Computed values

According to r2SCAN, Sr2Ag2TeSeF2 in #99 has an electron band mass of 0.31 m_0.
According to r2SCAN+rVV10, C9H3FMn2O6 in #15 has an electron band mass of 4.70 m_0.
According to r2SCAN+rVV10, KThSb2Se6 in #14 has an electron band mass of 0.50 m_0.
At the r2SCAN+D3(BJ) level, C16H11ClO in #1 (+0.5% biaxial strain in the (001) plane) (remark: doubtful) shows an electron band mass of 5.73 m_0.
According to r2SCAN+rVV10, Rb2Sc2UTe6 in #12 has an electron band mass of 6.90 m_0.
According to r2SCAN, CdSbO2I in #11 has an electron band mass of 0.51 m_0.
At the r2SCAN level, KMgCl3·6H2O in #15 shows an electron band mass of 0.49 m_0.
At the PBEsol level, ordered Cs0.25K0.5Li0.25Cl in #65 shows an electron band mass of 0.44 m_0.
At the PBEsol level, Ba5SrSSe3Te2 in #8 (remark: doubtful) shows an electron band mass of 0.38 m_0.
At the r2SCAN+rVV10 level, C28H22Br4O4 in P-1 shows an electron band mass of 1.60 m_0.
At the r2SCAN level, MgTi3O6 in #148 (remark: doubtful: the gap is so narrow that the bands may be inverted) shows an electron band mass of 1.50 m_0.
At the HSE06 level, ordered Ga0.4Al0.2In0.4Sb in #160 shows an electron band mass of 0.04 m_0.
At the r2SCAN level, TlPaVO5 in #15 shows an electron band mass of 12.00 m_0.
According to r2SCAN+rVV10, K6CoSe4 in #186 has an electron band mass of 3.30 m_0.
At the LDA level, ordered Sc0.25Ga0.5Al0.25N in #6 (+6.75% shear strain between [100] and [010]) shows an electron band mass of 0.28 m_0.
According to HSE06+D3(BJ), C4H5NO4Se in P-1 (on the lattice of C4H5NO4S) has an electron band mass of 1.94 m_0.
According to PBEsol, Sr2AlNbO6 in Fm-3m (-3% biaxial strain in the (001) plane) has an electron band mass of 0.82 m_0.
According to PBEsol, LiAg5In2Al4Se12 in #82 has an electron band mass of 0.11 m_0.
At the r2SCAN+rVV10 level, Te2I2Br2 in P1 shows an electron band mass of 0.55 m_0.
At the r2SCAN level, Zr2RuPdBi2 in I-42d shows an electron band mass of 0.80 m_0.
At the r2SCAN+rVV10 level, Rb2USnSe4 in P2/m shows an electron band mass of 7.80 m_0.
At the r2SCAN+U level, CrMoSiO6 in P42nm shows an electron band mass of 2.50 m_0.
At the r2SCAN+rVV10 level, KPuSe2 in #166 shows an electron band mass of 11.00 m_0.
According to PBEsol, ScAgHfS4 in #74 has an electron band mass of 0.22 m_0.